First-principles data

Within HSE06, full-Heusler Co2FeSi is found to have a calculated gap of one spin of 1.97 eV. Ir1 Ru9 (space group P-6m2, No. 187) was studied in PET-OMat-S (machine-learned potential), where its formation energy equals -0.01 eV per atom. Within r2SCAN+rVV10 with HSE06 band edges, the tetragonal CuBSe2(103)/orthorhombic Sr2PdO3(001) heterojunction is found to have a valence offset (film less substrate) of -0.14 eV and a conduction offset (film less substrate) of 0.17 eV. CaVSiO5 (space group C2/c) was studied in r2SCAN+U, where its quadrupole coupling size (V) equals 3.62 MHz, its highest NQR line (V) equals 0.698 MHz, its field gradient Vzz (Si) equals -0.65 ×10²¹ V/m² and its field gradient's asymmetry (Si) equals 0.79. Within HSE06, a chemically disordered alloy of MgSi0.375Ge0.625P2 (space group I-42d, No. 122) is found to have a gaps to the conduction edge at other points (near k = (0.1, 0, 1)) of 2.27 eV. the (010) B4 Mo1 Pu1 surface (space group Pbam, No. 55) (terminated by 2 B over Pu) was studied in r²SCAN, where its outer atoms move out from slab middle (B) equals -0.17 Å. Within HSE06, As1 Ca1 La1 Te1 (space group R3m, No. 160) is found to have a calculated least direct gap of 1.94 eV, a calculated band gap with spin-orbit coupling of 1.06 eV and a calculated least direct gap with spin-orbit coupling of 1.85 eV. Within r2SCAN with HSE06 band edges, nitrogen on the oxygen site (N_O) in Al4 C1 O4 (space group Cmc2_1, No. 36) (site 4a at 0 0.2 0.84, in the growth that favours it most) is found to have a formation energy with Fermi level in mid gap of 2.31 eV. Ni3 O4 (space group C2/m, No. 12) was studied in r2SCAN+U, where its elastic constant (C46) equals 1.4 GPa. Within PET-OMAD-S (machine-learned potential), Al3 As1 N1 P1 (space group P3m1, No. 156) (+2% uniaxial strain along [1-100]) is found to have a lowest optical phonon at the zone centre (negative if imaginary) of 48.20 cm⁻¹. Within r²SCAN, Cs4 Se13 Tc6 (space group C2/c, No. 15) is found to have a r2SCAN gap without the coupling of 1.10 eV. Within r2SCAN+rVV10, C24H12N2S2 (space group P-1, No. 2) is found to have an energy above hull of 280 meV/atom, a cohesive energy of 5.58 eV/atom and a density of 1.49 g/cm³. Within r²SCAN, Lu3TaO7 (space group P-1) is found to have a volume of 12.7 Å³ per atom. Rb6Cd3V4S16 (space group I-43d) (temperature: 300) was studied in Boltzmann equation in PET-MAD, on a structure that the potential relaxed and DFT didn't, where its mean lattice thermal conductivity at 300 K by the Boltzmann equation in a learned potential equals 0.39 W/(m K), its lattice thermal conductivity in its best direction at 300 K by the Boltzmann equation in a learned potential equals 0.39 W/(m K), its lattice thermal conductivity in its worst direction at 300 K by the Boltzmann equation in a learned potential equals 0.39 W/(m K), its ratio of the best direction's lattice thermal conductivity to the worst's at 300 K by the Boltzmann equation in a learned potential equals 1.00, its mean lattice thermal conductivity with one isotope of each element at 300 K by the Boltzmann equation in a learned potential equals 0.40 W/(m K) and its mean width of the phonons, as a share of their frequency, at 300 K by the Boltzmann equation in a learned potential equals 6.12 %. As2 Mg1 Ni4 (space group P4_2/mnm, No. 136) was studied in r²SCAN, where its mean Bader charge (Mg) equals 1.67 e, its mean Bader charge (Ni) equals -0.06 e and its mean Bader charge (As) equals -0.71 e. Mn1 Nb1 Ru1 Sn1 (space group F-43m, No. 216) was studied in r²SCAN, where its unscreened plasma energy of free electrons equals 2.46 eV, its lowest plasmon equals 19.17 eV, its sunlight absorbed by an opaque piece equals 47 %, its daylight through a 10 nm film equals 20 % and its mean interband ε2 from 800 to 2500 nm equals 29.